Computed values

## Y3SiC (space group Pm-3m)
hybrid DFT (HSE06) results
cell volume V: 109.7 Å³
number of atoms in the cell: 5
volume per atom: 21.94 Å³

## Cu3Sn4 (space group C2/m)
SevenNet-l3i5 (machine-learned potential) results
cell volume V: 291.9 Å³
number of atoms in the cell: 14

## FeCo2Ni (space group C2/m)
EAM (force field) results
cell volume V (8 atoms): 89.26 Å³
volume per atom: 11.16 Å³

## La2PSe (space group P4/mmm)
DFT (LDA) results
cell volume V: 105.6 Å³
number of formula units Z: 1

## Au2In2BiSb (space group R3m)
DFT (PBEsol) results
cell volume V (hexagonal axes, Z = 3): 454.4 Å³

## TaNi6Zn (space group P4/mmm)
DFT (r2SCAN) results
cell volume V (8 atoms): 91.68 Å³

## BaAs2 (space group P21/m)
AM05 results
cell volume V (Z = 2): 171.7 Å³
volume per atom: 28.61 Å³

## Li5Al4 (space group P-3m1)
SevenNet-0 (machine-learned potential) results
cell volume V: 144.8 Å³
number of formula units Z: 1

## Se4O9 (space group R-3)
rVV10 results
cell volume V (hexagonal axes, Z = 6): 1015 Å³

## FeSeS (space group Pmn21)
DFT (PBE) results
cell volume V: 91.69 Å³
number of formula units Z: 2

## ScHfP2 (space group R-3m)
DFT (PBEsol) results
cell volume V (hexagonal axes, Z = 3): 211.9 Å³
volume per atom: 17.66 Å³

## KIrGe (space group Cmcm)
DFT (r2SCAN) results
cell volume V (Z = 4): 359.2 Å³

## Ru6Si (space group P21/m)
DFT (r2SCAN) results
cell volume V: 928.9 Å³
number of atoms in the cell: 70

## Dy7As3Se6 (space group P-31m)
DFT (r2SCAN) results
cell volume V: 434.1 Å³
number of atoms in the cell: 16

## RbSrCl3 (space group Cmcm)
DFT (PBE) results
cell volume V: 668.4 Å³
number of formula units Z: 4

## Ca4H5F3 (space group P-43m)
mBEEF results
cell volume V: 167.9 Å³
number of atoms in the cell: 12